Task: estimate the r2SCAN+rVV10 result for Te4O9 (R-3).
Answer: theoretical smallest valence-to-conduction band separation at the same k-point 2.98 eV